Calculated properties

DFT (r2SCAN) gives CsK₂PdF₅ (P4/mbm, tetragonal) a constant-volume heat capacity at 50 K of 74.7 J/(mol K), a constant-volume heat capacity at 100 K of 137.7 J/(mol K), a constant-volume heat capacity at 200 K of 185.4 J/(mol K), a constant-volume heat capacity at 298 K of 203.4 J/(mol K), a constant-volume heat capacity at 600 K of 218.7 J/(mol K) and a constant-volume heat capacity at 1000 K of 222.3 J/(mol K).
DFT (r2SCAN) gives glassy Cu₆₂Y₃₈ (at.%) (remark: a learned potential made the glass) an electronic DOS g(EF) of 0.68 per eV per atom and a bare linear-in-T coefficient of the electronic specific heat of 1.9 ×10⁻⁴ k_B/K per atom.